Computed values

Sc2InB3N6 (Amm2) / PBE / cell volume V (Z = 2): 263.8 Å³ / volume per atom: 10.99 Å³
Sr2BC2N2(CN) (C2) / r2SCAN / unit-cell volume: 278.1 Å³ / number of atoms in the cell: 18 / volume per atom: 15.45 Å³
SrSc2ZrO6 (P21/c) / PBEsol / volume of the unit cell: 290.0 Å³ / number of atoms in the cell: 20
GeSi2 (Cm) / Tersoff (force field) / unit cell volume (24 atoms): 500.3 Å³
NaGdF4 (P3) / r2SCAN / volume of the unit cell (Z = 3): 225.0 Å³ / volume per atom: 12.50 Å³
MoCl3 (Pmmn) / r2SCAN+rVV10 / volume of the conventional unit cell (Z = 4): 387.2 Å³
TiTa2AgZnSn2Ge (P4mm) / r2SCAN / unit-cell volume (8 atoms): 146.5 Å³ / volume per atom: 18.31 Å³
HfTiAg (I4mm) / PET-MAD-S 1.6 (machine-learned potential) / conventional cell volume (6 atoms): 113.0 Å³
NiCuGaAl (F-43m) / optB88-vdW / cell volume: 203.9 Å³ / number of formula units Z: 4
CoH (P63/mmc) / r2SCAN / unit-cell volume: 25.00 Å³ / number of formula units Z: 2
PbCO4 (P4/nbm) / MACE-MPA-0 (machine-learned potential) / cell volume: 149.3 Å³ / number of atoms in the cell: 12
Ca3Ag3SbPAs (P-6) / MACE-MPA-0 (machine-learned potential) / unit cell volume (Z = 1): 202.3 Å³
Bi2ZrO4F2 (P21/c) / HSE06 / unit-cell volume (36 atoms): 514.4 Å³ / volume per atom: 14.29 Å³
BaRuRhP2 (I-4m2) / r2SCAN / conventional cell volume: 199.4 Å³ / number of formula units Z: 2 / volume per atom: 19.94 Å³
Ag6TaF12 (R-3) / r2SCAN / cell volume (hexagonal axes, Z = 3): 906.3 Å³
BaSrZr2O6 (Amm2) / PET-OMat-S (machine-learned potential) / unit cell volume: 297.4 Å³ / number of formula units Z: 2
Ca2MgAg4Zn3 (P-4m2) / PET-MAD-S 1.6 (machine-learned potential) / volume of the unit cell (10 atoms): 207.5 Å³ / volume per atom: 20.75 Å³
InGaAl4As4P2 (Cm) / PBEsol / unit cell volume (24 atoms): 547.6 Å³ / volume per atom: 22.82 Å³
AlB2N3 (P63/mcm) / rVV10 / unit-cell volume: 135.2 Å³ / number of atoms in the cell: 12 / volume per atom: 11.27 Å³
LaCuSe2 (P21/c) / r2SCAN / volume of the unit cell: 373.8 Å³ / number of formula units Z: 4
VCu3 (P63/mmc) / PBEsol / conventional cell volume: 96.91 Å³ / number of formula units Z: 2
hexagonal Li3Sb (P63/mmc) / MACE-MPA-0 (machine-learned potential) / cell volume V: 157.0 Å³ / number of formula units Z: 2
SrAg2Ga3 (P6/mmm) / r2SCAN / conventional cell volume: 120.9 Å³ / number of atoms in the cell: 6 / volume per atom: 20.15 Å³
TiNb3WC5 (R3m) / PET-MAD-S 1.6 (machine-learned potential) / conventional cell volume (hexagonal axes): 326.8 Å³ / number of atoms in the cell: 30 / volume per atom: 10.89 Å³
InGaSe3 (P63/mmc) / PBEsol / unit cell volume: 245.7 Å³ / number of atoms in the cell: 10
VTaCSe2 (P3m1) / LDA / volume of the conventional unit cell: 76.68 Å³ / number of formula units Z: 1
RbBr2F (P4/mmm) / r2SCAN / cell volume (4 atoms): 120.0 Å³
Hg2ZnCdTe4 (I-42m) / SevenNet-l3i5 (machine-learned potential) / unit-cell volume: 556.8 Å³ / number of atoms in the cell: 16
YHfTaO6 (Pc) / r2SCAN / conventional cell volume: 218.5 Å³ / number of formula units Z: 2 / volume per atom: 12.14 Å³
TiRuNiAl (F-43m) / PET-OMat-S (machine-learned potential) / unit-cell volume: 215.4 Å³ / number of atoms in the cell: 16
Eu2BiAs (R-3m) / r2SCAN / unit cell volume (hexagonal axes): 380.2 Å³ / number of atoms in the cell: 12 / volume per atom: 31.68 Å³
YNi3Ge2 (C2/m) / r2SCAN / unit cell volume (36 atoms): 531.7 Å³ / volume per atom: 14.77 Å³